Simulation summary

Within r²SCAN, ScGa2Al6 (space group C2/m) is found to have a unscreened plasma energy of free electrons of 6.66 eV, a least unscreened plasma energy over polarisations of 5.92 eV, a lowest plasmon of 15.11 eV, a plasmonic quality −ε1/ε2 at 633 nm of 0.65, a sunlight absorbed by an opaque piece of 21 % and a daylight through a 10 nm film of 9 %.
Within r²SCAN, PtAu2 (space group I4/mmm) is found to have a unscreened plasma energy of free electrons of 7.20 eV, a least unscreened plasma energy over polarisations of 6.75 eV, a plasmonic quality −ε1/ε2 at 633 nm of 0.57, a sunlight absorbed by an opaque piece of 32 %, a daylight through a 10 nm film of 27 % and a width of hyperbolic range of 0.00 eV.
Within r²SCAN, Mg6Cu16Si7 (space group Fm-3m) is found to have a unscreened plasma energy of free electrons of 4.54 eV, a lowest plasmon of 17.45 eV, a sunlight absorbed by an opaque piece of 37 %, a daylight through a 10 nm film of 19 % and a mean interband ε2 from 800 to 2500 nm of 39.
Within r²SCAN, Ca3PdPt8 (space group R-3m) is found to have a unscreened plasma energy of free electrons of 3.60 eV, a least unscreened plasma energy over polarisations of 2.42 eV, a plasmonic quality −ε1/ε2 at 633 nm of 0.47, a sunlight absorbed by an opaque piece of 35 %, a daylight through a 10 nm film of 23 % and a width of hyperbolic range of 0.00 eV.
MgInSn4 (space group C2/m) was studied in r²SCAN, where its unscreened plasma energy of free electrons equals 7.44 eV, its least unscreened plasma energy over polarisations equals 6.53 eV, its lowest plasmon equals 12.88 eV, its plasmonic quality −ε1/ε2 at 633 nm equals 1.3, its sunlight absorbed by an opaque piece equals 16 % and its daylight through a 10 nm film equals 16 %.
Within r2SCAN+rVV10, Ba2Pd4BiSb3 (space group P-4m2) is found to have a unscreened plasma energy of free electrons of 3.72 eV, a least unscreened plasma energy over polarisations of 1.71 eV, a lowest plasmon of 11.93 eV, a plasmonic quality −ε1/ε2 at 633 nm of 0.76, a sunlight absorbed by an opaque piece of 42 % and a daylight through a 10 nm film of 57 %.
Ca2YRh9 (space group R-3m) was studied in r²SCAN, where its unscreened plasma energy of free electrons equals 3.53 eV, its least unscreened plasma energy over polarisations equals 2.53 eV, its lowest plasmon equals 9.88 eV, its plasmonic quality −ε1/ε2 at 633 nm equals 0.47, its sunlight absorbed by an opaque piece equals 31 % and its daylight through a 10 nm film equals 18 %.
Zr4MnFe3 (space group P4/mmm) was studied in r²SCAN, where its unscreened plasma energy of free electrons equals 4.90 eV, its least unscreened plasma energy over polarisations equals 4.20 eV, its lowest plasmon equals 17.14 eV, its sunlight absorbed by an opaque piece equals 43 %, its daylight through a 10 nm film equals 26 % and its width of hyperbolic range equals 0.00 eV.